First-principles data

Within r²SCAN+rVV10, CsGeI3 in Pmn21 is found to have a computed Kane energy at the minimum direct band gap of 2.95 eV and a computed blueshift of the optical absorption onset from the electronic band gap of 0.11 eV.